DFT results

r²SCAN shifted to the HSE06 gap predicts that AgMg(SeO3)2 (space group C2/m, #12) has a refractive index extrapolated to infinite wavelength of 2.08, a high-frequency relative permittivity of 4.32, a RI at 589 nm of 3.14, a long-wavelength refractive-index anisotropy of 0.549, a birefringence value (Δn) at λ = 589 nm of 2.503 and a direct optical absorption onset E_onset at 1 μm⁻¹ of 2.18 eV.

r²SCAN shifted to the HSE06 gap predicts that NaBa2NpO6 (space group Fm-3m, #225) has a refractive index extrapolated to infinite wavelength of 1.99, a high-frequency relative permittivity of 3.95, a RI at 589 nm of 2.04, a νd of 26, a direct optical absorption onset E_onset at 1 μm⁻¹ of 3.85 eV and a calculated onset energy in excess of the band gap Eg of 0.71 eV.

r²SCAN shifted to the HSE06 gap predicts that SrCu(SO4)2 (space group P-1, #2) has a refractive index extrapolated to infinite wavelength of 1.68, a high-frequency relative permittivity of 2.81, a RI at 589 nm of 1.69, a long-wavelength refractive-index anisotropy of 0.074, a birefringence value (Δn) at λ = 589 nm of 0.085 and a νd of 56.

r²SCAN+U+rVV10 shifted to the HSE06 gap gives CaCo2Mn4O12 (space group C2) a refractive index extrapolated to infinite wavelength of 2.31, a high-frequency relative permittivity of 5.36, a RI at 589 nm of 2.43, a long-wavelength refractive-index anisotropy of 0.367, a birefringence value (Δn) at λ = 589 nm of 0.423 and a νd of 15.

r²SCAN+rVV10 shifted to the HSE06 gap gives Cs2Pb2UTe6 (space group C2/m, #12) a refractive index extrapolated to infinite wavelength of 2.83, a high-frequency relative permittivity of 8.01, a RI at 589 nm of 3.35, a long-wavelength refractive-index anisotropy of 0.517, a birefringence value (Δn) at λ = 589 nm of 0.947 and a direct optical absorption onset E_onset at 1 μm⁻¹ of 1.69 eV.

r²SCAN+U shifted to the HSE06 gap gives ZnCoGe2O6 (space group P-1) a refractive index extrapolated to infinite wavelength of 1.90, a high-frequency relative permittivity of 3.60, a RI at 589 nm of 1.93, a long-wavelength refractive-index anisotropy of 0.035, a birefringence value (Δn) at λ = 589 nm of 0.035 and a νd of 32.

r²SCAN shifted to the HSE06 gap gives TlHF2 (space group I4/mcm, #140) a refractive index extrapolated to infinite wavelength of 1.76, a high-frequency relative permittivity of 3.09, a RI at 589 nm of 1.79, a long-wavelength refractive-index anisotropy of 0.032, a birefringence value (Δn) at λ = 589 nm of 0.040 and a νd of 29.

r²SCAN+U+rVV10 shifted to the HSE06 gap gives CsPb2VBr8 (space group P-1, #2) a refractive index extrapolated to infinite wavelength of 2.05, a high-frequency relative permittivity of 4.19, a RI at 589 nm of 2.14, a long-wavelength refractive-index anisotropy of 0.068, a birefringence value (Δn) at λ = 589 nm of 0.111 and a direct optical absorption onset E_onset at 1 μm⁻¹ of 2.66 eV.

r²SCAN shifted to the HSE06 gap gives CsLu2CuS4 (space group Cmcm, #63) a refractive index extrapolated to infinite wavelength of 2.39, a high-frequency relative permittivity of 5.71, a RI at 589 nm of 2.54, a long-wavelength refractive-index anisotropy of 0.108, a birefringence value (Δn) at λ = 589 nm of 0.141 and a direct optical absorption onset E_onset at 1 μm⁻¹ of 2.47 eV.

r²SCAN shifted to the HSE06 gap + spin-orbit coupling gives C12H14Cl4N4O2Pt (space group P-1, #2) a refractive index extrapolated to infinite wavelength of 1.87, a high-frequency relative permittivity of 3.51, a RI at 589 nm of 1.98, a long-wavelength refractive-index anisotropy of 0.332, a birefringence value (Δn) at λ = 589 nm of 0.379 and a direct optical absorption onset E_onset at 1 μm⁻¹ of 2.52 eV.

r²SCAN+rVV10 shifted to the HSE06 gap gives KNaSrBr4 (space group Imma) a refractive index extrapolated to infinite wavelength of 1.67, a high-frequency relative permittivity of 2.79, a RI at 589 nm of 1.70, a long-wavelength refractive-index anisotropy of 0.018, a birefringence value (Δn) at λ = 589 nm of 0.020 and a νd of 36.

r²SCAN shifted to the HSE06 gap gives natrite (Na2CO3) a refractive index extrapolated to infinite wavelength of 1.52, a high-frequency relative permittivity of 2.32, a RI at 589 nm of 1.54, a long-wavelength refractive-index anisotropy of 0.158, a birefringence value (Δn) at λ = 589 nm of 0.166 and a νd of 64. Experiment gives it a refractive index of 1.535 (powder).

r²SCAN+rVV10 shifted to the HSE06 gap gives Cs6O(AsO4)Br (space group F-43m, #216) a refractive index extrapolated to infinite wavelength of 1.72, a high-frequency relative permittivity of 2.96, a RI at 589 nm of 1.76, a νd of 22, a direct optical absorption onset E_onset at 1 μm⁻¹ of 3.38 eV and a calculated onset energy in excess of the band gap Eg of 0.24 eV.

r²SCAN shifted to the HSE06 gap gives KSr2NbO5 (space group Immm, #71) a refractive index extrapolated to infinite wavelength of 1.93, a high-frequency relative permittivity of 3.71, a RI at 589 nm of 1.97, a long-wavelength refractive-index anisotropy of 0.074, a birefringence value (Δn) at λ = 589 nm of 0.080 and a νd of 27.

r²SCAN+U shifted to the HSE06 gap predicts that Fr3CeF6 (space group C2/m) has a refractive index extrapolated to infinite wavelength of 1.52, a high-frequency relative permittivity of 2.30, a RI at 589 nm of 1.53, a long-wavelength refractive-index anisotropy of 0.003, a birefringence value (Δn) at λ = 589 nm of 0.003 and a νd of 73.

r²SCAN+rVV10 shifted to the HSE06 gap gives Si2NCl5 (space group P21/c, #14) a refractive index extrapolated to infinite wavelength of 1.65, a high-frequency relative permittivity of 2.72, a RI at 589 nm of 1.67, a long-wavelength refractive-index anisotropy of 0.074, a birefringence value (Δn) at λ = 589 nm of 0.078 and a νd of 52.

r²SCAN+rVV10 shifted to the HSE06 gap predicts that Rb2MnGeS4 (space group Fddd, #70) has a refractive index extrapolated to infinite wavelength of 1.98, a high-frequency relative permittivity of 3.91, a RI at 589 nm of 2.04, a long-wavelength refractive-index anisotropy of 0.124, a birefringence value (Δn) at λ = 589 nm of 0.140 and a νd of 20.

r²SCAN+rVV10 shifted to the HSE06 gap gives Bi4Te5S (space group Cm) a refractive index extrapolated to infinite wavelength of 4.79, a high-frequency relative permittivity of 22.9, a RI at 589 nm of 7.02, a long-wavelength refractive-index anisotropy of 0.239, a birefringence value (Δn) at λ = 589 nm of 0.348 and a direct optical absorption onset E_onset at 1 μm⁻¹ of 1.17 eV.

r²SCAN+rVV10 shifted to the HSE06 gap gives AgS2Cl (space group C2/m, #12) a refractive index extrapolated to infinite wavelength of 3.36, a high-frequency relative permittivity of 11.3, a RI at 589 nm of 3.56, a long-wavelength refractive-index anisotropy of 0.677, a birefringence value (Δn) at λ = 589 nm of 0.603 and a direct optical absorption onset E_onset at 1 μm⁻¹ of 1.10 eV.

r²SCAN shifted to the HSE06 gap gives Tl3Cd2F7 (space group I4/mmm, #139) a refractive index extrapolated to infinite wavelength of 1.79, a high-frequency relative permittivity of 3.19, a RI at 589 nm of 1.82, a long-wavelength refractive-index anisotropy of 0.016, a birefringence value (Δn) at λ = 589 nm of 0.017 and a νd of 30.

r²SCAN+rVV10 shifted to the HSE06 gap gives CaHfCl6 (space group P-31c, #163) a refractive index extrapolated to infinite wavelength of 1.77, a high-frequency relative permittivity of 3.14, a RI at 589 nm of 1.81, a long-wavelength refractive-index anisotropy of 0.015, a birefringence value (Δn) at λ = 589 nm of 0.016 and a νd of 33.

r²SCAN+rVV10 shifted to the HSE06 gap gives C28H24CoN6O8 (space group P-1, #2) a refractive index extrapolated to infinite wavelength of 1.71, a high-frequency relative permittivity of 2.92, a RI at 589 nm of 1.75, a long-wavelength refractive-index anisotropy of 0.273, a birefringence value (Δn) at λ = 589 nm of 0.302 and a νd of 25.

r²SCAN+rVV10 shifted to the HSE06 gap gives C3H10Cu2N14 (space group P-1, #2) a refractive index extrapolated to infinite wavelength of 1.90, a high-frequency relative permittivity of 3.61, a RI at 589 nm of 2.00, a long-wavelength refractive-index anisotropy of 0.420, a birefringence value (Δn) at λ = 589 nm of 0.518 and a direct optical absorption onset E_onset at 1 μm⁻¹ of 2.63 eV.

r²SCAN shifted to the HSE06 gap predicts that Rb2BO3 (space group P63/mmc, #194) has a refractive index extrapolated to infinite wavelength of 1.70, a high-frequency relative permittivity of 2.89, a RI at 589 nm of 2.57, a long-wavelength refractive-index anisotropy of 0.318, a birefringence value (Δn) at λ = 589 nm of 1.503 and a direct optical absorption onset E_onset at 1 μm⁻¹ of 2.14 eV.